## Sr3Bi2O in Cmcm
r²SCAN+rVV10 results
E_form of the lowest-energy stoichiometric antisite pair: 3.22 eV

## Bi2Ti4O11 in C2/c
r2SCAN results
E_form of the lowest-energy stoichiometric antisite pair: 2.77 eV